Crystal & Symmetry & Theory & Result \\
\hline
monoclinic Y$_2$Rh$_2$In & C2/c, No. 15 & r2SCAN meta-GGA & unscreened Drude plasma energy 2.80 eV; lowest of the three principal unscreened plasma energies 2.19 eV; lowest plasmon energy ħω_pl 12.06 eV; plasmonic quality factor −ε$_1$/ε$_2$ at 633 nm 0.01; solar absorptance of an opaque sample 43 %; daylight transmission at 10 nm thickness 26 % \\
hexagonal Cu$_2$Zn$_2$O$_3$ & P6$_3$/mmc, No. 194 & r2SCAN meta-GGA & formation energy from the elements -0.95 eV atom⁻¹ \\